Computed values

Y$_4$Rh$_2$Ga (space group R$\bar{3}$m); DFT (r2SCAN); real permittivity ε′ at 633 nm: -0.67; ε″(633 nm): 11
MgAu$_5$Ga (space group P4/mmm); DFT (r2SCAN); real permittivity ε′ at 633 nm: -17; ε″(633 nm): 8.8